Calculated properties

| Formula | Space group | System | Method | Result |
|---|---|---|---|---|
| Sr₅PoSe₄ | I4/m | - | r2SCAN+rVV10 | nearest-neighbour bond length d(Sr–Se) 3.07 Å; nearest-neighbour bond length d(Sr–Po) 3.19 Å |
| RhPd₄Cu₅ | P4/mmm | - | r2SCAN | E_f -0.07 eV per atom |
| Sn₅GeCl₁₂ | C2/m | Mössbauer signal from 119Sn nuclei | r2SCAN+rVV10 | site-averaged isomer shift δIS (CaSnO₃ or SnO₂ reference) 4.41 mm/s |
| ScZr2Ga2 | P4/mbm | - | r2SCAN | magnetic transition temperature (MFA) 115 K; TCW 114 K; total magnon bandwidth W_mag 340 meV |